Computed values

ordered Hg0.75Cd0.25S [Pmn2_1], Li substituting for Hg, 2a position with (x, y, z) = (0, 0.17, 0); HSE06 (remark: further charges may be stable); transition level above valence band (+1/-1): 0.09 eV; transition level below conduction band (+1/-1): 0.80 eV
NbRuMo2 [P4/mmm]; PET-OMAD-S (machine-learned potential); lowest optical phonon at the zone centre (negative if imaginary): 79.45 cm⁻¹
NaLiCd3O4 [Cm]; MACE-MPA-0 (machine-learned potential); lowest optical phonon at the zone centre (negative if imaginary): 52.17 cm⁻¹
Cu(001) on MgTiO3(0001) (ilmenite structure); r2SCAN+rVV10 with HSE06 band edges; electron barrier: 1.78 eV
Zr3C2 [P4/mbm]; MACE-MPA-0 (machine-learned potential); bulk modulus: 162 GPa
LaRu2Si [Cmcm]; r²SCAN; bulk modulus: 142 GPa
SiCl3 [R-3]; HSE06+D3; elastic constant C33: 12.41 GPa; elastic constant C44: 1.10 GPa; Poisson's ratio (Hill average): 0.286
Li4Lu2O5 [Cmmm]; r²SCAN; density: 5.94 g/cm³; energy above competing phases: 57 meV/atom; cohesive energy: 5.45 eV/atom
BaScB12 [Fm-3m]; r²SCAN; interband ε2 (0.5 eV): 6.1; interband ε2 (0.75 eV): 17; interband ε2 (1 eV): 3.5; interband ε2 (1.25 eV): 1.5; interband ε2 (1.5 eV): 1.6; interband ε2 (2 eV): 6.7
Ni6Pd5Pt [Immm]; r2SCAN with spin–orbit coupling; spin magnetisation: 0.56 T
amorphous Sb0.48Te0.35Se0.17; r2SCAN+rVV10 (remark: a learned potential made the glass); harmonic heat capacity (500 K): 0.212 J/(g K); harmonic heat capacity (600 K): 0.213 J/(g K)
K3SrPu2O9 [Cm]; r²SCAN; magnetisation: 0.048 T
Cr2N [Pbcn]; r²SCAN; quadrupole coupling size (N): 0.392 MHz; highest NQR line (N): 0.347 MHz
chalcopyrite CuAlSe2, temperature: 300; Boltzmann equation in r2SCAN+rVV10; mean lattice thermal conductivity at 300 K by the Boltzmann equation in r2SCAN: 6.24 W/(m K); lattice thermal conductivity in its worst direction at 300 K by the Boltzmann equation in r2SCAN: 6.14 W/(m K); ratio of the best direction's lattice thermal conductivity to the worst's at 300 K by the Boltzmann equation in r2SCAN: 1.05; mean width of the phonons, as a share of their frequency, in r2SCAN with dispersion forces at 300 K: 1.6 %
SrIrCuZn [R3m], neutral Ir-on-Zn antisite, 32-atom cell, from the pure elements; r²SCAN; defect formation energy: 0.12 eV
fluorite-type CoSi2 [Fm-3m], (110) surface, ending in CoSi2 over CoSi2; r²SCAN; outer atoms move out from slab middle (Si): -0.07 Å; outer atoms move out from slab middle (Co): 0.02 Å